ZnPt2Pd (#123) / r2SCAN meta-GGA / states at the Fermi level per eV per atom of its element (Pd 4d) 0.94 / states at the Fermi level per eV per atom of its element (Pt 5d) 0.62 / states at the Fermi level per eV per atom of its element (Zn 3d) 0.013
Sr3WO6 (R-3), V on W's site, site 3a at 0 0 0 / r2SCAN with HSE06 band edges (remark: further charges may be stable) / emission width at 300 K (electron capture at charge 0) 0.71 eV
amorphous Si88La12 oxynitride with 63% N / r2SCAN meta-GGA (remark: a learned potential made the glass) / static dielectric constant 9.290
Co4AcO8 (#12) / r2SCAN+U / electrons per atom (filled shells, Co 3d) 7.1 / band centre from the valence band top (filled shells, Co 3d) -2.48 eV / electrons per atom (filled shells, Ac 6d) 0.9 / band centre from the valence band top (filled shells, Ac 6d) -3.95 eV / electrons per atom (filled shells, Ac 5f) 0.4 / band centre from the valence band top (filled shells, Ac 5f) -3.14 eV
AlBaH5 (#33), conduction-band electrons / r2SCAN with spin–orbit coupling / Seebeck coefficient at 600 K (doping 1e+18 per cm³) -727 μV/K / Seebeck coefficient at 600 K (doping 1e+19 per cm³) -529 μV/K / Seebeck coefficient at 600 K (doping 1e+20 per cm³) -332 μV/K / Seebeck coefficient at 600 K (doping 1e+21 per cm³) -145 μV/K
Sr2BaGe3O9 (#2) / r2SCAN meta-GGA / mean on site force constant (Ba) 86 N/m / mean on site force constant (Sr) 118 N/m / mean on site force constant (Ge) 587 N/m / mean on site force constant (O) 236 N/m
LaGaOS2 (Pbcm) / r2SCAN meta-GGA / gap slope with pressure -4.3 meV/GPa / computed gap slope with log volume 0.36 eV / computed least direct gap slope with log volume 0.47 eV / hydrostatic bulk modulus 84.5 GPa
Ga2Pd2MgSc (#164) / r2SCAN meta-GGA / interband ε2 (0.5 eV) 49 / interband ε2 (0.75 eV) 33 / interband ε2 (1 eV) 18 / interband ε2 (1.25 eV) 11 / interband ε2 (1.5 eV) 13 / interband ε2 (2 eV) 11